Computed values

Task: estimate the PET-OMat-S (machine-learned potential) result for tetragonal SiS2.
Answer: bulk modulus K 24 GPa

Task: estimate the r2SCAN result for Nb2VFe5B2 [P4/mbm].
Answer: bulk modulus K 184 GPa

Task: estimate the r2SCAN result for rhombohedral MgSc2ZrO6 [R3].
Answer: bulk modulus K 174 GPa

Task: estimate the r2SCAN result for tetragonal LiScO2 [I41/amd].
Answer: bulk modulus K 131 GPa